## Sr2MoO5 [P1, No. 1], conduction-band electrons
r2SCAN + spin-orbit coupling results
highest power factor over relaxation time (300 K): 9.5 ×10¹⁰ W/(m K² s)
highest power factor over relaxation time (600 K): 18 ×10¹⁰ W/(m K² s)
highest power factor over relaxation time (900 K): 24 ×10¹⁰ W/(m K² s)